Calculated properties

Crystal & Space group & Functional & Net moment [μB/formula unit] \\
\hline
monoclinic Rb$_2$KUTe$_4$ & P2/m & r2SCAN+rVV10 & 0.00 \\